| formula | space group | theory | remark | result |
|---|---|---|---|---|
| SrAg2InGe (strontium silver indium germanide) | Imm2 | r2SCAN meta-GGA | - | elastic constant (C44) 26.0 GPa; elastic constant (C55) 24.9 GPa; elastic constant (C66) 17.1 GPa |
| NiCr3O6 (nickel chromium oxide) | R3 | r2SCAN+U | - | elastic constant (C15) -1.7 GPa |
| Sc3Ag2Zn | P4/mmm | r2SCAN meta-GGA | - | elastic constant (C11) 117 GPa; elastic constant (C12) 70.4 GPa; elastic constant (C13) 72.4 GPa; elastic constant (C33) 115 GPa; elastic constant (C44) 56.4 GPa; elastic constant (C66) 55.6 GPa |
| Cu2Bi4LaSr3O12 | P1 | r2SCAN+rVV10 | - | elastic constant (C45) -0.4 GPa; elastic constant (C46) 0.1 GPa; elastic constant (C56) -0.5 GPa |
| Pr3Si2O7Cl3 | P21 | r2SCAN meta-GGA | - | elastic constant (C11) 152 GPa; elastic constant (C12) 62.7 GPa; elastic constant (C13) 63.2 GPa; elastic constant (C22) 148 GPa; elastic constant (C23) 55.4 GPa; elastic constant (C33) 158 GPa |
| Sr2CaPd2 intermetallic | Immm | r2SCAN meta-GGA | - | elastic constant (C11) 68.0 GPa; elastic constant (C12) 36.5 GPa; elastic constant (C13) 29.6 GPa; elastic constant (C22) 63.5 GPa; elastic constant (C23) 10.9 GPa; elastic constant (C33) 39.8 GPa |
| BiMnWO6 (bismuth manganese tungsten oxide) | Cc | r2SCAN+U | - | elastic constant (C11) 230 GPa; elastic constant (C12) 80.6 GPa; elastic constant (C13) 53.0 GPa; elastic constant (C22) 181 GPa; elastic constant (C23) 36.0 GPa; elastic constant (C33) 82.3 GPa |
| lithium europium tetraphosphate (LiEuP4O12) | C2/c | r2SCAN meta-GGA | - | elastic constant (C11) 124 GPa; elastic constant (C12) 11.6 GPa; elastic constant (C13) 39.6 GPa; elastic constant (C22) 122 GPa; elastic constant (C23) 33.9 GPa; elastic constant (C33) 111 GPa |
| Ca3La2Mg4 | P-3m1 | r2SCAN meta-GGA | - | elastic constant (C11) 56.9 GPa; elastic constant (C12) 16.6 GPa; elastic constant (C13) 11.7 GPa; elastic constant (C33) 57.2 GPa; elastic constant (C44) 13.5 GPa; elastic constant (C14) -9.7 GPa |
| U2Ti3Si4 (uranium titanium silicide) | P21/c | r2SCAN meta-GGA | - | elastic constant (C46) -7.2 GPa |
| Ga3ZnON3 | P1 | r2SCAN meta-GGA | - | elastic constant (C45) -0.8 GPa; elastic constant (C46) 0.0 GPa; elastic constant (C56) -1.0 GPa |
| Y2Ir2In3 intermetallic | C2/m | r2SCAN meta-GGA | - | elastic constant (C11) 141 GPa; elastic constant (C12) 85.8 GPa; elastic constant (C13) 71.3 GPa; elastic constant (C22) 168 GPa; elastic constant (C23) 94.0 GPa; elastic constant (C33) 157 GPa |
| C32H20N4 | P-1 | r2SCAN+rVV10 | - | elastic constant (C11) 21.8 GPa; elastic constant (C12) 11.9 GPa; elastic constant (C13) 14.5 GPa; elastic constant (C22) 21.5 GPa; elastic constant (C23) 12.4 GPa; elastic constant (C33) 19.0 GPa |
| Sc2NbRu3 intermetallic | Cmmm | r2SCAN meta-GGA | - | elastic constant (C11) 310 GPa; elastic constant (C12) 153 GPa; elastic constant (C13) 96.9 GPa; elastic constant (C22) 309 GPa; elastic constant (C23) 99.5 GPa; elastic constant (C33) 335 GPa |
| disodium trititanate (Na2Ti3O7) | P21/m | r2SCAN meta-GGA | - | elastic constant (C46) -8.6 GPa |
| Mg2Te2O7 | Cm | r2SCAN meta-GGA | elastically unstable | elastic constant (C44) -2.3 GPa; elastic constant (C55) 47.3 GPa; elastic constant (C66) 33.0 GPa; elastic constant (C15) 2.9 GPa; elastic constant (C25) 15.0 GPa; elastic constant (C35) -2.2 GPa |